MACE-MPA-0 (machine-learned potential) run on In4Al3P4As3 (space group R3m) finished: ΔEf = -0.3 eV/atom
r2SCAN meta-GGA run on ScReGe2 (space group Pbam) finished: PDOS(EF) of scandium 3d orbitals per eV per atom of Sc = 0.31, PDOS(EF) of rhenium 5d orbitals per eV per atom of Re = 0.52, PDOS(EF) of germanium 4s orbitals per eV per atom of Ge = 0.014, PDOS(EF) of germanium 4p orbitals per eV per atom of Ge = 0.10
r2SCAN with spin–orbit coupling run on AgAlTe2 (space group I-42d) finished: intrinsic Seebeck coefficient at 900 K = -541 uV/K
r2SCAN+rVV10 run on orthorhombic ScGe(010)/TiSi2(111) [Fddd] junction finished: ideal work of separation = 1.84 J/m^2, minimum atom–atom distance between film and substrate = 2.42 Å, contact potential difference Φ(ScGe) − Φ(TiSi2) = -1.70 eV
r2SCAN with HSE06 band edges run on LaSi2 on BP(110) (remark: this method failed a lab check: a barrier's change between two contacts on one III–V crystal; this method failed a lab check: a barrier's change between two nitrides or other such compounds on Si or Ge) finished: electron barrier height = 1.46 eV, hole barrier height = 0.489 eV
r2SCAN meta-GGA run on TaWMoCr (space group F-43m) finished: C_abs/V of a small sphere in water (400–700 nm) = 9.3 μm²/μm³, C_abs/V of a small sphere in water (700–1350 nm) = 4.4 μm²/μm³
r2SCAN meta-GGA run on TlCeO(PO4) (space group C2/c) finished: energy above the hull (EAH) = 52 meV atom⁻¹, E_coh = 5.58 eV/atom, density = 5.88 g/cm3, ΔHf (incl. SOC) = -2.601 eV/atom
r2SCAN meta-GGA run on Ta4C2N (space group R-3m) finished: ΔEf = -0.8 eV/atom
r2SCAN with spin–orbit coupling run on copper titanium telluride CuTiTe2 (space group P21/m) finished: spin magnetisation = 0.13 T
r2SCAN meta-GGA run on ordered Zr0.75Ti0.25Al2 (space group R3m) finished: volume per atom = 17 Å3/atom
r2SCAN meta-GGA run on rubidium yttrium oxide RbYO2 (space group R-3m) finished: density = 5.01 g/cm3, formation energy with respect to competing phases = -116 meV atom⁻¹, E_coh = 5.58 eV/atom
r2SCAN meta-GGA run on Zr-Ta-W compound ZrTa14W (space group Cmmm) finished: volume per atom = 18 Å3/atom